compound; space group; theory; result
NaNi₄O₈; Cmcm, no. 63; DFT-r2SCAN; "conventional cell volume 615.7 Å³; number of formula units Z 4; volume per atom 11.84 Å³"
Ge2SSe; R-3m; TPSS; "cell volume V (hexagonal axes) 246.2 Å³; number of atoms in the cell 12"
La₂Pt₄ZnAg₃; C222, no. 21; DFT-PBEsol; "unit cell volume 396.6 Å³; number of atoms in the cell 20"
C15 HfNi₂; Fd-3m, no. 227; MACE-MPA-0 (machine-learned potential); "volume of the unit cell 333.3 Å³; number of atoms in the cell 24"
Y₂RuAgC; P4/mmm, no. 123; DFT-r2SCAN; cell volume (Z = 1) 96.36 Å³
orthorhombic ZnSb; Pbca; r2SCAN+D3; "volume of the conventional unit cell 382.6 Å³; number of formula units Z 8"
B₆P; Cmce, no. 64; r2SCAN+rVV10; "unit-cell volume (Z = 8) 510.7 Å³; volume per atom 9.120 Å³"
MoNi; Pmma, no. 51; PET-MAD-S 1.6 (machine-learned potential); "unit-cell volume (Z = 2) 51.80 Å³; volume per atom 12.95 Å³"
GaCr3S6; P3m1; DFT-r2SCAN; conventional cell volume (Z = 4) 737.6 Å³
PbCdSn₂Se₄; Cmme, no. 67; PET-MAD-S 1.6 (machine-learned potential); "unit cell volume 859.1 Å³; number of atoms in the cell 32"
MgGeHf₂O₆; R3, no. 146; rev-vdW-DF2; "conventional cell volume (hexagonal axes) 369.3 Å³; number of atoms in the cell 30; volume per atom 12.31 Å³"
Hf₂GeSi₃N₈; Pm, no. 6; DFT-PBEsol; "unit cell volume 176.0 Å³; number of formula units Z 1; volume per atom 12.57 Å³"
ordered CoGe₀.₂₅Si₀.₇₅; R3, no. 146; PET-OMat-S (machine-learned potential); "conventional cell volume (hexagonal axes, 24 atoms) 270.1 Å³; volume per atom 11.25 Å³"
KSrHfBiO₆; P4/nmm, no. 129; SevenNet-0 (machine-learned potential); "unit cell volume 296.4 Å³; number of formula units Z 2"
ScZrCoZn; P4mm; DFT-PBEsol; unit cell volume (4 atoms) 66.15 Å³
AgAlTe₂; Pmn2₁, no. 31; DFT-HSE06; "cell volume V (8 atoms) 248.9 Å³; volume per atom 31.11 Å³"
Na₄AuBr₃; Cmmm, no. 65; DFT-PBEsol; unit cell volume (Z = 2) 417.5 Å³
cubic KTaO₃; -; CHGNet 0.3.0 (machine-learned potential); "volume of the unit cell (Z = 1) 65.38 Å³; volume per atom 13.08 Å³"
LuRu₂RhB₂; Cmmm, no. 65; DFT-r2SCAN; "cell volume V 154.1 Å³; number of formula units Z 2; volume per atom 12.84 Å³"
Li2CuBi; Cmcm; DFT-PBEsol; "conventional cell volume 307.1 Å³; number of atoms in the cell 16"
Sc3CuO; Pm-3m; DFT-HSE06; "conventional cell volume 81.61 Å³; number of formula units Z 1"
L12 TiPd₃; -; DFT-r2SCAN; unit cell volume (Z = 1) 59.22 Å³
C₁₆H₁₂F₃NO₃; P-1, no. 2; r2SCAN+rVV10; cell volume (70 atoms) 670.6 Å³
La₂PbI₂; R-3m, no. 166; HSE06+D3; volume of the conventional unit cell (hexagonal axes, 15 atoms) 615.6 Å³
In₄SbP₃; Cm, no. 8; SevenNet-0 (machine-learned potential); "unit cell volume 460.7 Å³; number of formula units Z 2"
InGa₃Se₄Te₂; Cm, no. 8; PET-OMAD-S+D3(BJ) (machine-learned potential); "unit-cell volume (20 atoms) 519.1 Å³; volume per atom 25.96 Å³"
LiAu₂; P6/mmm, no. 191; PBE+D3(BJ); "unit-cell volume 51.17 Å³; number of formula units Z 1; volume per atom 17.06 Å³"
HfZrIn6; P4/nmm; PET-MAD-S 1.6 (machine-learned potential); "unit cell volume 353.0 Å³; number of atoms in the cell 16"
BaLaFe₂O₅; P4/mmm, no. 123; DFT-PBEsol; volume of the unit cell (Z = 1) 114.3 Å³
BaHfAs₂O₈; C2/m, no. 12; MACE-MPA-0 (machine-learned potential); "unit cell volume 401.3 Å³; number of formula units Z 2"
Sr2Mg2SiGe; Pmc21; MACE-MPA-0 (machine-learned potential); conventional cell volume (12 atoms) 308.7 Å³
KGaSb₄; Pnma, no. 62; r2SCAN+rVV10; "unit cell volume 778.6 Å³; number of atoms in the cell 24"